{"formula": "trigonal Bi2TeSCl2", "sg": "P3m1", "xc": "r2SCAN+rVV10 shifted to the HSE06 gap", "refractive index at 589 nm (across c)": 3.33, "refractive index at 589 nm (along c)": 2.86}
{"formula": "trigonal KFeS2O8", "sg": "P-3", "xc": "r2SCAN+U shifted to the HSE06 gap", "refractive index at 589 nm (across c)": 1.73, "refractive index at 589 nm (along c)": 1.74, "experimental value": "KFeS2O8 (yavapaiite, C2/m): refractive index = 1.684 (at 589 nm, middle principal value), refractive index = 1.698 (at 589 nm, greatest principal value)"}
{"formula": "monoclinic C8H8CdN4S2", "sg": "C2/c", "xc": "r2SCAN+rVV10 shifted to the HSE06 gap", "refractive index at 589 nm (at 28° from a)": 1.65, "refractive index at 589 nm (along b)": 1.93, "refractive index at 589 nm (at 43° from c)": 2.15}
{"formula": "monoclinic ErIBr2", "sg": "C2/m", "xc": "r2SCAN+rVV10 shifted to the HSE06 gap", "refractive index at 589 nm (at 27° from c)": 1.96, "refractive index at 589 nm (at 44° from a)": 2.02, "refractive index at 589 nm (along b)": 2.03}